DFT results

monolayer WSe2 on Pd(110) was studied in r2SCAN+rVV10, where its unrelaxed work of separation equals 1.399 J/m², its spacing equals 2.299 Å and its work function of the contact equals 4.767 eV.
TiRu3Be8 (P3m1) was studied in r²SCAN, where its resistivity times mean free path along worst axis equals 26.5 ×10⁻¹⁶ Ω m².
Within r²SCAN, PrVO4 (I41/amd) is found to have an electron mass (in the ab plane) of 1.2 m_e and an electron mass (along c) of 0.96 m_e.
a (11-20)-oriented InGa2AlP4 surface (P3m1) (7.8 Å film) was studied in r2SCAN+SOC (remark: doubtful: it includes the strain energy of another functional's geometry), where its surface energy equals 0.7 J/m2.
Within r²SCAN, BaSrPdSi3 (Fmmm) is found to have a mean Bader basin volume (Ba) of 26.3 Å³, a mean Bader basin volume (Sr) of 20.0 Å³, a mean Bader basin volume (Pd) of 26.1 Å³ and a mean Bader basin volume (Si) of 24.8 Å³.
Within r2SCAN shifted to the HSE06 gap, K2CO3 (P21/c) is found to have a refractive index at long wavelengths of 1.53, an electronic permittivity of 2.34, a refractive index at 589 nm of 1.54, a birefringence at long wavelengths of 0.102, a birefringence at 589 nm of 0.108 and a Abbe number of 68. When it is measured, the refractive index is 1.531 (monoclinic, at 589 nm).
SrAg2 (Imma) was studied in r²SCAN, where its highest phonon energy equals 18 meV.
ZrRh4Zn3 (R-3m) was studied in r²SCAN, where its interband ε2 (3 eV) equals 16 and its interband ε2 (5 eV) equals 8.6.